Computed values

Calculations on La2MgFeO6 (C2/m) with r²SCAN with the gap of HSE06, with independent particles yield a film k at 193 nm of 0.55 and a film n at 193 nm of 2.16.
Calculations on Sc6Mg3O (R-3m) with r²SCAN, with independent particles yield a film k at 193 nm of 1.79 and a film n at 193 nm of 0.99.
Calculations on langasite-type strontium tantalum gallium silicate with r²SCAN with the gap of HSE06, with independent particles yield a film k at 193 nm of 0.21 and a film n at 193 nm of 2.24.
With r²SCAN+rVV10 with the gap of HSE06, with independent particles, we obtain for HgWSe2 (P-6m2) a film k at 193 nm of 2.07, a film n at 193 nm of 1.69 and a thickness giving an optical density (OD) of 3 at a wavelength of 193 nm of 52 nm.
Calculations on Sc3Se3S (I4132) with r²SCAN+rVV10, with independent particles yield a film k at 193 nm of 1.69 and a film n at 193 nm of 1.85.